With DFT-HSE06, we obtain for interstitial K in diamond-cubic Ge (Fd-3m) a transition level ε(+1/0) measured from the VBM of 0.77 eV and a transition level ε(+1/0) measured down from the CBM of 0.00 eV.
With r2SCAN shifted to the HSE06 gap, we obtain for monoclinic Eu(OH)Br (C2/m, no. 12) a refractive index at 589 nm for light polarized at 4° to a of 1.87, a principal refractive index at 589 nm (axis nearly normal to the ab plane) of 1.88 and a refractive index n along [010] at λ = 589 nm of 1.89.
Calculations on trigonal SrInP (P3m1, no. 156) with r2SCAN+rVV10 yield an E_above_hull of 97 meV atom⁻¹, a cohesive energy (E$_{coh}$) of 3.55 eV atom⁻¹ and a D$_{calc}$ of 4.60 g/cc.
With r2SCAN+rVV10, we obtain for TaN-terminated Ta$_2$N(−12−11) (ε-Fe2N structure) covered by Au(111) a W$_{sep}$ of 3.07 J/m2, an angle of contact of 0 ° and an equilibrium interfacial distance d$_0$ of 2.23 angstrom.
With r2SCAN+rVV10, we obtain for Pm-3m LaSn3(110) on F-43m InP(110) (remark: this method failed a lab check: work of separation) a W$_{sep}$ of 1.06 J/m2.
With DFT-r2SCAN, we obtain for tetragonal Ca$_4$SnS$_5$ (I4, no. 79) a zz component of the Ca electric-field-gradient tensor in its principal axis system of -0.45 ×10²¹ V/m², an EFG asymmetry parameter η at the Ca site of 0.90, an unsigned quadrupole coupling constant (QCC) of Ca of 0.440 MHz, a highest NQR transition frequency for Ca of 0.086 MHz, a zz component of the Sn electric-field-gradient tensor in its principal axis system of -9.76 ×10²¹ V/m² and an EFG asymmetry parameter η at the Sn site of 0.00.
With r2SCAN+rVV10, we obtain for Bi3SbSe6 (P21/m) a D$_{calc}$ of 6.94 g/cc, a decomposition energy (negative if stable) of 24 meV atom⁻¹ and a cohesive energy (E$_{coh}$) of 3.04 eV atom⁻¹.
With DFT-r2SCAN, we obtain for orthorhombic NiCu$_3$Au$_4$ (Pmmm, no. 47) a ρ × λ (worst axis) of 9.65 ×10⁻¹⁶ Ω m².
With r2SCAN+rVV10, we obtain for monoclinic K$_2$(SH)I (P2$_1$/m, no. 11) a number of electrons in occupied 3p states per K atom of 6.0, an occupied K 3p band center relative to the valence band maximum of -12.50 eV, a number of electrons in occupied 1s states per H atom of 0.8, an occupied H 1s band center relative to the valence band maximum of -6.66 eV, a number of electrons in occupied 3p states per S atom of 5.0 and an occupied S 3p band center relative to the valence band maximum of -1.02 eV.
With DFT-r2SCAN, we obtain for MgAgZnAl (F-43m) a silver 4d density of states at the Fermi energy per eV per silver atom of 0.046, a zinc 3d density of states at the Fermi energy per eV per zinc atom of 0.009 and an aluminum 3p density of states at the Fermi energy per eV per aluminum atom of 0.34.
Calculations on LaCuSnS3 (P21/m) with DFT-PBEsol yield a conduction-band effective mass of 1.16 mₑ.
With DFT-r2SCAN, we obtain for monoclinic Sc$_6$As$_3$P$_2$S (C2/m, no. 12) an ε′(633 nm) of 10 and an imaginary part of the dielectric function at 633 nm of 11.
Calculations on orthorhombic Sr$_3$Pd$_3$Ga$_2$ (Cmcm, no. 63) with DFT-r2SCAN yield an unscreened Drude plasma energy of 3.02 eV, a lowest bare plasma energy over all polarisations of 1.94 eV, a lowest plasmon frequency of 10.98 eV, a plasmonic quality factor −ε$_1$/ε$_2$ at 633 nm of 0.56, a solar-weighted absorptance of an optically thick sample of 38 % and a luminous transmittance T$_{lum}$ for a 10 nm thin film of 37 %.
Calculations on monoclinic Ti$_2$Si$_2$O$_7$ (C2/m, no. 12) with GW (G₀W₀@r2SCAN) yield a calculated smallest direct gap of 3.14 eV, a calculated SOC-corrected band gap of 3.10 eV, a quasiparticle weight at the valence band maximum of 0.71 and a quasiparticle residue at the bottom of the conduction band of 0.72.
With DFT-r2SCAN, we obtain for orthorhombic EuCuGa$_2$ (Cmcm, no. 63) a number of electrons in occupied 4s states per Ga atom of 1.1, an occupied Ga 4s band centre relative to E$_F$ of -6.30 eV, a number of electrons in occupied 4p states per Ga atom of 2.2 and an occupied Ga 4p band centre relative to E$_F$ of -2.77 eV.
With DFT-r2SCAN, we obtain for Ba2Mg4GaSi3 (P-4m2) a barium 5d density of states at the Fermi energy per eV per barium atom of 0.40, a gallium 4s density of states at the Fermi energy per eV per gallium atom of 0.15, a gallium 4p density of states at the Fermi energy per eV per gallium atom of 0.78 and a silicon 3p density of states at the Fermi energy per eV per silicon atom of 0.76.
With r2SCAN+U, we obtain for monoclinic Cu$_2$O(O$_2$) (P2/c, no. 13) a formation energy of -0.5 eV atom⁻¹.
Calculations on La4Y5Sc2 (C2/m) with DFT-r2SCAN yield a N(E$_F$) of 1.45 per eV per atom.
Calculations on CoAg5 (P4/mmm) with vdW-DF-C09 yield a calculated bandgap energy of 0.0 eV.
With DFT-r2SCAN, we obtain for substitutional Ge on the Mo site ($\mathrm{Ge_{Mo}}$) (6-fold site) in tetragonal Mo$_3$B$_2$ (P4/mbm, no. 127) (8.33% Ge) an average DOS within approximately ±0.4 eV of the Fermi level of 0.477 states/eV per atom.
Calculations on monoclinic LaO$_2$ (C2/m, no. 12) with AM05 (remark: doubtful: it includes the strain energy of another functional's geometry) yield a ΔE relative to Immm of -65.42 meV atom⁻¹.
Calculations on tetragonal SnO$_2$(110) with a Cu3Au-type NbIr$_3$(110) overlayer with r2SCAN+rVV10 yield a shortest interatomic distance across the interface of 2.08 angstrom and a dipole potential step across the interface of -1.62 eV.
With DFT-r2SCAN, we obtain for orthorhombic Mo$_2$InGaO$_8$ (Imm2, no. 44) an average DOS within approximately ±0.4 eV of the Fermi level of 0.238 states/eV per atom, a spin polarization near E$_F$ of 79.08 %, a maximum phonon frequency at Γ (simulation cell) of 742.3 cm^-1, a largest on-site spin moment of 0.897 μB and a mixing energy relative to MoGaO$_4$ and MoInO$_4$ in the I41md structure of 14.43 meV atom⁻¹.
With DFT-r2SCAN, we obtain for tetragonal Ti$_5$NbIn$_2$ (I4/mmm, no. 139) a number of electrons in occupied 5p states per In atom of 2.6 and an occupied In 5p band centre relative to E$_F$ of -2.52 eV.